Calculated properties

According to r2SCAN + SOC, NbV5Ru4 [P4/mmm] has a magnetic anisotropy constant of -0.17 MJ/m³ and a magnetic anisotropy energy of -0.050 meV per magnetic atom.
At the r2SCAN shifted to the HSE06 gap level, Ba3Ti4Ta4O21 [C2/c] shows an onset of direct absorption at 1 per μm of 4.37 eV, a theoretical onset above band gap of 0.56 eV, an onset of direct absorption at 10 per μm of 4.64 eV, a direct absorption at 589 nm of 0.00 per μm and an efficiency of an ideal solar cell 0.5 μm thick by direct absorption of 0.0 %.
According to DFT (r2SCAN), DyCu4Ag [F-43m] has a volume of 15 Å³ per atom.
At the r2SCAN + SOC level, n-type carriers in ordered Sr0.5Ca0.5As [P-62m] (remark: The undoped crystal's own electrons and holes change the coefficient by 10 μV/K or more up to 10¹⁸ per cm³ at 300 K, up to 10¹⁹ at 600 K and up to 10²⁰ at 900 K, and the second set's often at heavier doping and lower temperature too. Those values hang on the gap, and on giving electrons and holes the same relaxation time. r2SCAN usually makes a gap too narrow. HSE06 gives these bands a gap of 0.57 eV) shows a Seebeck coefficient at 900 K (doping 1e+18 per cm³) of -187 μV/K, a Seebeck coefficient at 900 K (doping 1e+19 per cm³) of -220 μV/K, a Seebeck coefficient at 900 K (doping 1e+20 per cm³) of -263 μV/K and a Seebeck coefficient at 900 K (doping 1e+21 per cm³) of -91 μV/K.
According to HSE06 + SOC, hole-type charge carriers in SrBiO3 [R-3c] has a Seebeck coefficient at 300 K (doping 1e+18 per cm³) of 5 μV/K, a Seebeck coefficient at 300 K (doping 1e+19 per cm³) of 5 μV/K, a Seebeck coefficient at 300 K (doping 1e+20 per cm³) of 4 μV/K and a Seebeck coefficient at 300 K (doping 1e+21 per cm³) of 3 μV/K.
At the DFT (r2SCAN) level, LiB6C [Amm2] shows a mean phonon frequency (Li) of 391 cm-1, a mean phonon frequency (B) of 730 cm-1 and a mean phonon frequency (C) of 841 cm-1.
At the r2SCAN+rVV10 shifted to the HSE06 gap level, K2Sc2ZrS6 [C2/m] shows a refractive index at 589 nm (perpendicular to the ab plane) of 2.30, a refractive index at 589 nm (along a) of 2.62 and a refractive index at 589 nm (along b) of 2.62.
At the DFT (r2SCAN) level, ZrRhBi [F-43m] shows a strongest Raman line of 192 cm-1, a strongest Raman line percent of area of 99, a strongest Raman line efficiency of 11000 ×10⁻⁹ per cm per sr, a total Raman efficiency of 11000 ×10⁻⁹ per cm per sr and a mean electronic permittivity of 17.29.
At the Meep, on r2SCAN+D4 level, 1T-iridium ditelluride shows a wire-grid extinction ratio at 365 nm of 26.1 dB and a wire-grid transmittance at 365 nm of 66 %.
According to r2SCAN+rVV10, RbAgTe [P63/mmc] has an energy above hull of 0.0 meV/atom, a cohesive energy of 2.91 eV/atom, a density of 5.32 g/cm³ and a formation energy with spin-orbit coupling of -0.741 eV/atom.
At the PET-OMAD-S (machine-learned potential) level, Al7NP6 [I-4m2] shows a lowest optical phonon at the zone centre (negative if imaginary) of 76.72 cm⁻¹.
According to r2SCAN+rVV10, Na3Ce3ThS8 [R-3m] has a magnetic moment of 0.1 μB per atom.
According to hybrid DFT (HSE06), interstitial Hf (Hf_i) diffusion in indium phosphide (q = +2) has a migration barrier (in all three dimensions) of 1.39 eV.
At the DFT (PBEsol) level, CdHg2Zn2S5 [R3m] (remark: without LO-TO splitting) shows a highest zone-center phonon of 329 cm⁻¹.
According to r2SCAN+rVV10, the neutral Vac_Fe defect in YFeSi [P4/nmm] (24-site supercell, all Δμ = 0 relative to the elemental phases) (remark: doubtful: it includes the strain energy of another functional's geometry) has a formation energy of 0.9 eV.
According to r2SCAN with HSE06 band edges, a Ru2Si contact to Si(100), with Pd segregation (remark: this method failed its lab check) has an electron barrier of 0.79 eV and a hole barrier of 0.33 eV.